Within DFT (PBE), Mn5Si3-type Y5Si3 is found to have a unit-cell volume of 394.7 Å³, a number of formula units Z of 2 and a volume per atom of 24.67 Å³.
Within MACE-MPA-0 (machine-learned potential), O6 Pb1 Si1 Ti2 (space group No. 123) is found to have a unit-cell volume (Z = 1) of 121.1 Å³ and a volume per atom of 12.11 Å³.
Within r2SCAN meta-GGA, Cu2 Nb1 Zn3 (space group No. 123) is found to have a unit-cell volume (6 atoms) of 81.39 Å³.
Ta (space group Im-3m) was studied in AM05, where its unit-cell volume (2 atoms) equals 35.22 Å³.
As1 Cd1 In4 Rb2 (space group No. 129) was studied in DFT (PBEsol), where its unit-cell volume equals 481.0 Å³ and its number of formula units Z equals 2.
Ba3 O6 Sn2 Sr1 (space group No. 164) was studied in r2SCAN+rVV10, where its unit-cell volume equals 236.6 Å³ and its number of formula units Z equals 1.
Within rSCAN, B1 N2 Sc1 (space group No. 160) is found to have a unit-cell volume (hexagonal axes, Z = 3) of 118.9 Å³.
Within DFT (PBE), Al1 O3 Y1 (space group No. 74) is found to have a unit-cell volume of 207.6 Å³ and a number of formula units Z of 4.